Computed values

According to hybrid DFT (HSE06), MgRb4P2 (No. 166) (at the lattice parameters of Rb4CdP2) has a lowest optical phonon frequency at Γ (imaginary shown as negative) of 38.81 1/cm.

According to r2SCAN+D3(BJ), HfSSe (No. 156) (biaxial ε_∥ = -2.4%, (0001) plane) has a lowest optical phonon frequency at Γ (imaginary shown as negative) of 18.72 1/cm.

According to MACE-MPA-0 (machine-learned potential), ZnBaGe (No. 194) has a lowest optical phonon frequency at Γ (imaginary shown as negative) of 59.14 1/cm.

According to PET-OMat-S (machine-learned potential), Ti6O (No. 162) (+2.4% uniaxial strain parallel to [0001]) has a lowest optical phonon frequency at Γ (imaginary shown as negative) of 145.2 1/cm.

According to DFT (r2SCAN), TlRbI2 (No. 160) has a lowest optical phonon frequency at Γ (imaginary shown as negative) of 36.27 1/cm, an average high-frequency dielectric constant of 3.578, a direction-averaged n(0) of 1.891 and a birefringence (n_e − n_o) of -0.028.

According to MACE-MPA-0 (machine-learned potential), lithium metathiogermanate (No. 9) has a lowest optical phonon frequency at Γ (imaginary shown as negative) of 76.43 1/cm.

At the DFT (PBEsol) level, Al5InAs3P3 (No. 156) shows a lowest optical phonon frequency at Γ (imaginary shown as negative) of 36.65 1/cm.

According to DFT (r2SCAN), ordered Zn0.25Cd0.75S0.25Se0.5Te0.25 (No. 8) has a lowest optical phonon frequency at Γ (imaginary shown as negative) of 32.53 1/cm.

According to hybrid DFT (HSE06), GaRu2Hf (No. 123) has a lowest optical phonon frequency at Γ (imaginary shown as negative) of 122.2 1/cm.

According to hybrid DFT (HSE06), InAl2AsSb2 (P3m1) has a lowest optical phonon frequency at Γ (imaginary shown as negative) of 41.07 1/cm.

According to DFT (PBEsol), Rh2BaGeAs (No. 107) (biaxial ε_∥ = +1.5%, (001) plane) has a lowest optical phonon frequency at Γ (imaginary shown as negative) of 83.33 1/cm.

At the DFT (PBEsol) level, CaCd2ZnTe4 (R3m) shows a lowest optical phonon frequency at Γ (imaginary shown as negative) of 11.64 1/cm.

According to DFT (r2SCAN), Ta3Li2 (I4/mmm) has a lowest optical phonon frequency at Γ (imaginary shown as negative) of 89.17 1/cm.

At the DFT (r2SCAN) level, barium antimonate (No. 123) (biaxial ε_∥ = -1%, (001) plane) shows a lowest optical phonon frequency at Γ (imaginary shown as negative) of 123.9 1/cm.

At the DFT (PBEsol) level, Ag3As11 (Cm) (+1% biaxial strain in the (001) plane) shows a lowest optical phonon frequency at Γ (imaginary shown as negative) of 38.35 1/cm.

At the r2SCAN+D3(BJ)-ATM level, LiRbGeF6 (No. 149) shows a lowest optical phonon frequency at Γ (imaginary shown as negative) of 67.36 1/cm, an average high-frequency dielectric constant of 1.876, a direction-averaged n(0) of 1.370 and a birefringence (n_e − n_o) of -0.003.

According to DFT (PBEsol), TaRuBa2O6 (No. 225) has a lowest optical phonon frequency at Γ (imaginary shown as negative) of 120.1 1/cm.

According to Stillinger-Weber (force field), ordered HgSe0.75S0.25 (No. 38) has a lowest optical phonon frequency at Γ (imaginary shown as negative) of 19.60 1/cm.

At the r2SCAN+D3(BJ) level, ZnCuSr2 (No. 160) shows a lowest optical phonon frequency at Γ (imaginary shown as negative) of 66.02 1/cm.

At the hybrid DFT (HSE06) level, CuHf2P3 (P-4m2) shows a lowest optical phonon frequency at Γ (imaginary shown as negative) of 56.72 1/cm.

According to rev-vdW-DF2, Al2PdHf (No. 123) (at the lattice parameters of HfPdGa2) has a lowest optical phonon frequency at Γ (imaginary shown as negative) of 107.9 1/cm.

At the PET-OMat-S+D3(BJ) (machine-learned potential) level, HgCd2S2Te (No. 44) shows a lowest optical phonon frequency at Γ (imaginary shown as negative) of 20.69 1/cm.

At the DFT (r2SCAN) level, GaIn2N3 (No. 44) shows a lowest optical phonon frequency at Γ (imaginary shown as negative) of 108.0 1/cm, a direction-averaged lattice contribution to the thermal conductivity at 300 K of 66.42 W/(m·K) and a directionally averaged lattice thermal conductivity at 300 K without isotope scattering of 68.44 W/(m·K).

At the MACE-MPA-0+D3(BJ) (machine-learned potential) level, CF5NS2 (P-1) (at 3 GPa) shows a lowest optical phonon frequency at Γ (imaginary shown as negative) of 58.01 1/cm.